DFT results

formula, symmetry, system, functional, remark, result
La3NPSb, P21/m, -, AM05, doubtful: it includes the strain energy of another functional's geometry, enthalpy of formation -1.36 eV/atom
NbPtCu4, "F-43m, cubic", +0.8% biaxial strain parallel to (110), MACE-MPA-0 (machine-learned potential), without LO-TO splitting, top zone-centre optical mode 314 1/cm
Li2SrPuCl8, "P2/m, monoclinic", -, r²SCAN+rVV10, -, energy above hull (E_hull) 72 meV per atom; atomisation energy per atom 3.88 eV/atom; ρ 3.31 g cm⁻³; E_form (SOC) -2.273 eV/atom
PdTcI6, "C2/m, monoclinic", -, r²SCAN+rVV10, -, enthalpy of formation -0.20 eV/atom